Calculated properties

* Ba2ScPt7As3 [I-4m2]: DFT-r2SCAN occupation n_4s per As atom 1.7, occupied As 4s band centre relative to EF -11.66 eV, occupation n_4p per As atom 3.8, occupied As 4p band centre relative to EF -4.00 eV
* Ho7Au2Te2 [C2/m]: DFT-r2SCAN occupation n_5p per Te atom 4.5, occupied Te 5p band centre relative to EF -4.27 eV
* ScPdAgAl [F-43m]: DFT-r2SCAN occupation n_3p per Al atom 2.7, occupied Al 3p band centre relative to EF -2.89 eV
* CaAuGa [Pnma]: DFT-r2SCAN occupation n_5d per Au atom 9.6, occupied Au 5d band centre relative to EF -5.00 eV, occupation n_4s per Ga atom 1.5, occupied Ga 4s band centre relative to EF -6.23 eV, occupation n_4p per Ga atom 2.8, occupied Ga 4p band centre relative to EF -2.46 eV
* LiBaEuO3 [Cmcm]: DFT-r2SCAN occupation n_5p per Ba atom 5.9, occupied Ba 5p band centre relative to the VBM -11.92 eV, occupation n_5d per Eu atom 1.3, occupied Eu 5d band centre relative to the VBM -2.77 eV, occupation n_4f per Eu atom 6.2, occupied Eu 4f band centre relative to the VBM -1.07 eV
* LiNb2OTe4Cl10 [P1]: r2SCAN+rVV10 occupation n_5p per Te atom 3.7, occupied Te 5p band centre relative to EF -3.15 eV, occupation n_3p per Cl atom 5.4, occupied Cl 3p band centre relative to EF -3.97 eV
* Sr2MnMoO6 [I4/m]: r2SCAN+U occupation n_3d per Mn atom 4.9, occupied Mn 3d band centre relative to the VBM -4.24 eV, occupation n_4d per Mo atom 3.5, occupied Mo 4d band centre relative to the VBM -5.20 eV, occupation n_2p per O atom 5.1, occupied O 2p band centre relative to the VBM -3.84 eV
* Ba2ZrWO6 [I4/mmm]: r2SCAN+U occupation n_2p per O atom 5.0, occupied O 2p band centre relative to the VBM -4.07 eV